zinc-blende ZnS [F-43m]
functional: PW91
conventional cell volume: 164.8 Å³
number of formula units Z: 4
volume per atom: 20.60 Å³

CoPt4Cu3 [I4/mmm]
functional: SOGGA
conventional cell volume: 208.9 Å³
number of atoms in the cell: 16

NbS2H [#160]
functional: rev-vdW-DF2
cell volume V (hexagonal axes, Z = 3): 178.2 Å³

AlB3N3P [Pmm2]
functional: MACE-MPA-0+D3(BJ) (machine-learned potential)
cell volume V (Z = 1): 87.15 Å³

In4CoPd [#123]
functional: hybrid DFT (HSE06)
volume of the conventional unit cell (6 atoms): 123.3 Å³
volume per atom: 20.55 Å³

CuGeAsSe [R3m]
functional: DFT (r2SCAN)
cell volume V (hexagonal axes): 260.9 Å³
number of atoms in the cell: 12

MnZnS2 [#156]
functional: DFT (r2SCAN)
unit cell volume: 82.12 Å³
number of formula units Z: 1

fluorite-type CoSi2 [Fm-3m]
functional: DFT (r2SCAN)
cell volume (12 atoms): 150.1 Å³